Calculated properties

formula & symmetry & functional & remark & result \\
\hline
La$_{3}$SnO$_{6}$ & R$\bar{3}$ & r²SCAN & has imaginary modes & most imaginary phonon frequency -119 cm-1; highest phonon frequency 584 cm-1 \\
Ba$_{3}$Ca$_{2}$(PO$_{4}$)$_{3}$F & P6$_{3}$/m & r²SCAN & has imaginary modes & most imaginary phonon frequency -84 cm-1; highest phonon frequency 1115 cm-1; highest longitudinal phonon frequency at gamma 1115 cm-1 \\
cubic PrAlO$_{3}$ & - & r²SCAN & has imaginary modes & most imaginary phonon frequency -163 cm-1; highest phonon frequency 808 cm-1; highest longitudinal phonon frequency at gamma 766 cm-1 \\
KTcCl$_{3}$ & C2/c & r2SCAN+rVV10 & has imaginary modes & most imaginary phonon frequency -16 cm-1; highest phonon frequency 401 cm-1 \\
CaCuTeO$_{5}$ & C2/c & r²SCAN & has imaginary modes & most imaginary phonon frequency -55 cm-1; highest phonon frequency 772 cm-1 \\
Ba$_{6}$Bi$_{2}$SbP & P2$_{1}$/c & r2SCAN+rVV10 & has imaginary modes & most imaginary phonon frequency -10 cm-1; highest phonon frequency 227 cm-1; highest longitudinal phonon frequency at gamma 227 cm-1 \\
Sr$_{3}$Cu$_{2}$Sc$_{2}$O$_{5}$S$_{2}$ & I4/mmm & r²SCAN & has imaginary modes & most imaginary phonon frequency -60 cm-1; highest phonon frequency 805 cm-1; highest longitudinal phonon frequency at gamma 805 cm-1 \\